{"compound": "CsRbBi", "space_group": "R3m", "method": "r2SCAN+rVV10 shifted to the HSE06 gap", "calculated onset above band gap [eV]": 0.23, "onset of direct absorption at 10 per μm [eV]": 1.76, "direct absorption at 589 nm [per μm]": 26, "efficiency of an ideal solar cell 0.5 μm thick by direct absorption [%]": 9.6}
{"compound": "chalcopyrite BeSnP2", "method": "r²SCAN", "shear modulus [GPa]": 55, "Young's modulus [GPa]": 134}
{"compound": "SrCrTeO6", "space_group": "P-31c, No. 163", "method": "r²SCAN", "electron effective mass [m_e]": 45.00}
{"compound": "YMg3Ru", "space_group": "P21/m", "method": "r²SCAN", "plasma frequency [eV]": 3.28, "rms Fermi velocity [×10⁵ m/s]": 3.94, "resistivity times mean free path [×10⁻¹⁶ Ω m²]": 19.5, "lowest plasma frequency [eV]": 2.92, "highest plasma frequency [eV]": 3.63, "resistivity times mean free path along best axis [×10⁻¹⁶ Ω m²]": 16.5}
{"compound": "Bi2MgFeO6", "space_group": "R3, No. 146", "method": "r2SCAN+U shifted to the HSE06 gap", "refractive index at long wavelengths": 2.63, "electronic permittivity": 6.92, "refractive index at 589 nm": 2.53, "birefringence at long wavelengths": 0.243, "birefringence at 589 nm": 0.360, "onset of direct absorption at 1 per μm [eV]": 1.21}
{"compound": "Mg6Pd2Au", "space_group": "P42/mnm", "method": "r²SCAN", "absorption of a small sphere in water (400 to 700 nm) [μm²/μm³]": 21, "absorption of a small sphere in water (700 to 1350 nm) [μm²/μm³]": 2.4}
{"compound": "Ag3Bi3TiS8", "space_group": "R-3m", "system": "electrons", "method": "r2SCAN+SOC", "remark": "The undoped crystal's own electrons and holes change the coefficient by 10 μV/K or more up to 10¹⁹ per cm³ at 600 K and up to 10²⁰ at 900 K, and the second set's often at heavier doping and lower temperature too. Those values, of which some even have their sign reversed, hang on the gap, and on giving electrons and holes the same relaxation time. r2SCAN usually makes a gap too narrow. HSE06 gives these bands a gap of 0.89 eV", "Seebeck coefficient at 300 K (doping 1e+18 per cm³) [μV/K]": -742, "Seebeck coefficient at 300 K (doping 1e+19 per cm³) [μV/K]": -544, "Seebeck coefficient at 300 K (doping 1e+20 per cm³) [μV/K]": -349, "Seebeck coefficient at 300 K (doping 1e+21 per cm³) [μV/K]": -168}
{"compound": "Cs4Cl3Br", "space_group": "Pm-3m", "system": "neutral Cs vacancy (next to 2 Br and 4 Cl), 32-atom cell", "method": "mTASK", "largest spin moment on one atom [μB]": 0.124}
{"compound": "BaTiP2", "space_group": "Cmcm, No. 63", "method": "r²SCAN", "formation energy [eV/atom]": -1.19}
{"compound": "CaSnS2", "space_group": "P2_1/m, No. 11", "method": "HSE06+SOC", "undoped Seebeck coefficient (best conducting, 600 K) [μV/K]": 194, "undoped Seebeck coefficient (best conducting, 900 K) [μV/K]": 137, "undoped Seebeck coefficient (second, 600 K) [μV/K]": 185, "undoped Seebeck coefficient (second, 900 K) [μV/K]": 151, "undoped Seebeck coefficient (third, 600 K) [μV/K]": -747, "undoped Seebeck coefficient (third, 900 K) [μV/K]": -558}
{"compound": "AgZrVO5", "space_group": "C2/c, No. 15", "method": "r²SCAN", "density [g/cm³]": 4.75}
{"compound": "Rb4MnBr6", "space_group": "R-3c, No. 167", "method": "r2SCAN+U+rVV10", "calculated band gap [eV]": 4.07}
{"compound": "Cu2HfSe3", "space_group": "C2/m", "system": "Hf vacancy", "method": "HSE06", "transition level above valence band (0/-1) [eV]": 0.33, "transition level below conduction band (0/-1) [eV]": 0.94}
{"compound": "WMo3Te2Se4S2", "space_group": "P3m1, No. 156", "method": "r2SCAN+rVV10", "interband onset [eV]": 1.07, "sunlight absorbed by an opaque piece [%]": 59, "daylight through a 10 nm film [%]": 26, "width of hyperbolic range [eV]": 0.00, "mean interband ε2 from 800 to 2500 nm": 1.3}
{"compound": "CsPTeO5", "space_group": "P-1, No. 2", "method": "r²SCAN", "volume [Å³/atom]": 18.3}
{"compound": "Na2LaScSeS3", "space_group": "Pm, No. 6", "system": "+2% biaxial strain in the (010) plane", "method": "optB86b-vdW", "calculated smallest direct gap [eV]": 1.838}
{"compound": "SmRu2Si2", "space_group": "I4/mmm, No. 139", "method": "r²SCAN", "states at the Fermi level [per eV per atom]": 0.42}
{"compound": "SnP2Se3S3", "space_group": "R3", "system": "at 300 K", "method": "r2SCAN+rVV10", "median free path (heat carriers) [nm]": 73, "median speed (heat carriers) [km/s]": 2.3, "median lifetime (heat carriers) [ps]": 26}
{"compound": "Ba2Cu2S3", "space_group": "C2/m, No. 12", "system": "hole carriers", "method": "HSE06+SOC", "Seebeck coefficient at 900 K (doping 1e+18 per cm³) [μV/K]": 738, "Seebeck coefficient at 900 K (doping 1e+19 per cm³) [μV/K]": 541, "Seebeck coefficient at 900 K (doping 1e+20 per cm³) [μV/K]": 345, "Seebeck coefficient at 900 K (doping 1e+21 per cm³) [μV/K]": 164}
{"compound": "Mg3Si9B36C", "space_group": "R3m, No. 160", "method": "r²SCAN", "distance to the next valence band [eV]": 0.22}
{"compound": "RbSeF5", "space_group": "Pnma, No. 62", "method": "r²SCAN", "remark": "without LO-TO splitting", "highest zone-center phonon [cm-1]": 659}
{"compound": "YHfRu2", "space_group": "P4/mmm, No. 123", "system": "(001) slab, outermost layer half a plane of Y, subsurface Ru", "method": "r²SCAN", "surface energy [J/m2]": 2.06}
{"compound": "Sr6YAl(BO3)6", "space_group": "R-3, No. 148", "system": "silicon incorporated on the boron sublattice", "method": "HSE06", "transition level above valence band (+1/-1) [eV]": 4.78, "transition level below conduction band (+1/-1) [eV]": 2.04}
{"compound": "ZrSe2S", "space_group": "P2_1/m, No. 11", "method": "r2SCAN+rVV10", "vibrational free energy (50 K) [meV/atom]": 33, "vibrational free energy (100 K) [meV/atom]": 29, "vibrational free energy (200 K) [meV/atom]": 10, "vibrational free energy (298 K) [meV/atom]": -20, "vibrational free energy (600 K) [meV/atom]": -153, "vibrational free energy (1000 K) [meV/atom]": -388}
{"compound": "Cd3Hg2SeTe4", "space_group": "R3m, No. 160", "method": "HISS", "calculated smallest direct gap [eV]": 0.808}
{"compound": "ZrMo4", "space_group": "I4/m", "system": "(100) surface, 10.7 Å film", "method": "r²SCAN", "calculated band gap [eV]": 0.00}
{"compound": "C20H26N4O6S2", "space_group": "P-1, No. 2", "method": "r2SCAN+rVV10", "distance to the next valence band [eV]": 0.12}
{"compound": "Sr3H5F", "space_group": "Cmcm, No. 63", "method": "r2SCAN+SOC", "valence spin splitting [meV]": 0.00, "valence spin splitting coefficient α [eV Å]": 0.00, "conduction spin splitting [meV]": 0.00, "conduction spin splitting coefficient α [eV Å]": 0.00}
{"compound": "Ti8NiAg3", "space_group": "P4/mmm, No. 123", "method": "r²SCAN", "states at the Fermi level [per eV per atom]": 0.55}
{"compound": "cubic antiperovskite Sr3SbN", "method": "r2SCAN+rVV10", "vibrational free energy (50 K) [meV/atom]": 27, "vibrational free energy (100 K) [meV/atom]": 21, "vibrational free energy (200 K) [meV/atom]": -3, "vibrational free energy (298 K) [meV/atom]": -38, "vibrational free energy (600 K) [meV/atom]": -188, "vibrational free energy (1000 K) [meV/atom]": -446}
{"compound": "Ba2IrRhNb2F2", "space_group": "P-4m2", "system": "on the lattice of Ba2IrRhSb2F2", "method": "vdW-DF-cx", "density of states within about 0.2 eV of the Fermi level [states/eV per atom]": 1.059}
{"compound": "Sr2La2CuTi3O12", "space_group": "P4/mmm", "method": "r2SCAN shifted to the HSE06 gap", "refractive index at 589 nm (across c)": 2.50, "refractive index at 589 nm (along c)": 2.22}